Task: estimate the HSE06 result for V_Sb in monoclinic BiSb3Se6 (space group P21/m) (site 2e at 0.59 0.25 0.64).
Answer: (1+/3−) CTL above the VBM 0.29 eV and (1+/3−) CTL below the CBM 0.53 eV

Q: What does r²SCAN give for orthorhombic Ir3Mg5 (space group Cmmm)?
A: The σ_abs/V for a small spherical nanoparticle in water at λ = 400–700 nm is 23 μm²/μm³ and the σ_abs/V for a small spherical nanoparticle in water at λ = 700–1350 nm is 3.8 μm²/μm³.

Q: What does r2SCAN+rVV10 give for triclinic C16H14N2O (space group P-1)?
A: The volume is 9.1 Å³ per atom.

Task: estimate the r2SCAN+rVV10 with HSE06 band edges result for O on As's site in AgAl3As2Te2 (space group P-4m2).
Answer: (1+/1−) CTL above the VBM 0.49 eV and (1+/1−) CTL below the CBM 1.04 eV

Q: What does revPBE give for filled skutterudite Fe4LaSb12?
A: The m_spin(Fe) is 0.36 Bohr magnetons.

Task: estimate the r2SCAN with HSE06 band edges result for Cr on Li's site in Li2GeO3 (space group Cmc21) (in the growth that favours it most) (remark: further charges may be stable).
Answer: defect formation energy with EF halfway between the VBM and CBM 1.29 eV

Task: estimate the r2SCAN+rVV10 result for monoclinic Li3Rb2I5 (space group C2/m).
Answer: hole mass 10° off the c-axis 0.61 m₀, mh* (∥ b) 3.2 m₀ and hole mass 10° off the bc-plane normal 4.2 m₀

Task: estimate the r2SCAN+rVV10 result for rhombohedral Sn2TeS (space group R-3m).
Answer: volume 27.7 Å³ per atom

Task: estimate the r²SCAN result for hexagonal IrBa2O6 (space group P63mc).
Answer: magnetic ordering temperature in the mean-field approximation 188 K, Curie–Weiss temperature 188 K and bandwidth of the spin-wave dispersion 148 meV

Task: estimate the r2SCAN+rVV10 result for monoclinic TiMnS4 (space group P2/m).
Answer: elastic stiffness C44 6.6 GPa, elastic stiffness C55 4.7 GPa, elastic stiffness C66 53.5 GPa, elastic stiffness C15 1.5 GPa, elastic stiffness C25 -1.4 GPa and elastic stiffness C35 0.1 GPa

Q: What does r²SCAN give for the (001) surface of Sr3Zn2In4 (space group C2/m) (ending in In over Zn)?
A: The In surface-atom displacement along the outward normal, referenced to the slab center is -1.02 Å.

Q: What does r2SCAN+U+rVV10 give for monoclinic InMnCaCl5 (space group C2/c)?
A: The Curie–Weiss temperature is -2.0 K.